Calculations on monoclinic Ac2RaTe3S3 (C2/m, no. 12) with r²SCAN+rVV10 yield a net magnetic moment of 0.00 μB per formula unit. Calculations on C15 Ni2Sc with DFT (PBE) yield a net magnetic moment of 0.00 μB per formula unit. With DFT (r2SCAN), we obtain for tetragonal MnSi4 (I4/mmm, no. 139) (remark: another spin order may be lower) a net magnetic moment of 1.38 μB per formula unit. With r²SCAN+rVV10, we obtain for monoclinic In2ZnAg2S5 (Cm, no. 8) a net magnetic moment of 0.00 μB per formula unit. Calculations on triclinic CaAs3 (P-1, no. 2) with DFT (r2SCAN) yield a net magnetic moment of 0.00 μB per formula unit. With hybrid DFT (HSE06), we obtain for orthorhombic InO2H (Pmn2_1, no. 31) a net magnetic moment of 0.00 μB per formula unit. With r²SCAN+U, we obtain for rhombohedral GdCr3B4O12 (R32, no. 155) a net magnetic moment of 16.0 μB per formula unit. With DFT (PBE), we obtain for cubic Mn3GeC (Pm-3m, no. 221) (remark: other calculations of this phase find no net moment) a net magnetic moment of 2.89 μB per formula unit. With DFT (r2SCAN), we obtain for BaCoSn3 (I4mm) a net magnetic moment of 0.00 μB per formula unit. With DFT (r2SCAN), we obtain for RbPbYF6 (P-6) a net magnetic moment of 0.00 μB per formula unit. With r²SCAN+rVV10, we obtain for monoclinic Bi2Br5Cl (Pm, no. 6) a net magnetic moment of 0.00 μB per formula unit. With r²SCAN+U, we obtain for triclinic Cs3TiMo2S6O24 (P-1, no. 2) (remark: the magnetic order is undecided) a net magnetic moment of 7.00 μB per formula unit. Calculations on tetragonal Ca7Sb3N2 (I4/mmm, no. 139) with DFT (PBEsol) yield a net magnetic moment of 0.00 μB per formula unit. Calculations on tetragonal NiLaSb2 (P4/nmm, no. 129) with r²SCAN+rVV10 yield a net magnetic moment of 0.00 μB per formula unit. With PBE+rVV10L, we obtain for tetragonal Ni12CoFeMn2 (I4/mmm, no. 139) (remark: another spin order may be lower) a net magnetic moment of 18.61 μB per formula unit. With DFT (r2SCAN), we obtain for PtSnGe (R-3m) a net magnetic moment of 0.00 μB per formula unit. Calculations on Ce3O3S2 (Pnma) with DFT (r2SCAN) yield a net magnetic moment of 2.0 μB per formula unit. Calculations on WBeB (Cmcm) with DFT (r2SCAN) yield a net magnetic moment of 0.00 μB per formula unit. With DFT (r2SCAN), we obtain for AsOCl (P21) a net magnetic moment of 0.00 μB per formula unit. Calculations on Cu2AuZn3 (Immm) with DFT (r2SCAN) yield a net magnetic moment of 0.00 μB per formula unit. With DFT (r2SCAN), we obtain for orthorhombic Cu3Ca3Si4 (Cmcm, no. 63) a net magnetic moment of 0.00 μB per formula unit. Calculations on monoclinic VBa2SeS4 (C2/m, no. 12) with r²SCAN+rVV10 yield a net magnetic moment of 0.00 μB per formula unit. Calculations on orthorhombic SnCu2O5 (Cmcm, no. 63) with r²SCAN+rVV10 yield a net magnetic moment of 0.00 μB per formula unit. Calculations on orthorhombic Al4NiCo2Ir (Pmmm, no. 47) with DFT (PBEsol) (remark: another spin order may be lower) yield a net magnetic moment of 0.54 μB per formula unit.